Calculated properties

AgCu2Bi4 (R-3m) | PBEsol | unit cell volume (hexagonal axes) 501.6 Å³ | number of formula units Z 3
Cr1 H5 N2 (C2/c) | r2SCAN+rVV10 | unit cell volume 255.7 Å³ | number of formula units Z 4
Na2 Nb2 O9 Rb6 (P-1) | r2SCAN | unit cell volume 380.6 Å³ | number of formula units Z 1 | volume per atom 20.03 Å³
Al3 Zr5 (I4/mcm) | PBEsol | unit cell volume (Z = 4) 640.6 Å³ | volume per atom 20.02 Å³
AgNdSe2 (P-421m) | r2SCAN+rVV10 | unit cell volume 209.4 Å³ | number of formula units Z 2
antifluorite Na2S | r2SCAN+rVV10 | unit cell volume (Z = 4) 272.6 Å³
Cd1 In1 P1 S1 (R3m) | MACE-MPA-0 (machine-learned potential) | unit cell volume (hexagonal axes) 316.1 Å³ | number of formula units Z 3
La2 Pd1 Sn4 (Pm) | MACE-MPA-0 (machine-learned potential) | unit cell volume (7 atoms) 192.2 Å³
Cu1 O1 Te1 Y1 (P4/nmm) | HISS | unit cell volume (8 atoms) 149.3 Å³
As1 Bi1 Lu2 (R-3m) | PBE+D3 | unit cell volume (hexagonal axes, Z = 3) 311.8 Å³ | volume per atom 25.98 Å³
Ga3 Se8 Si1 Tl3 (P-42c) | r2SCAN+rVV10 | unit cell volume 807.0 Å³ | number of atoms in the cell 30
Ga1 Hg1 Se2 (R-3m) | PBEsol | unit cell volume (hexagonal axes) 255.2 Å³ | number of atoms in the cell 12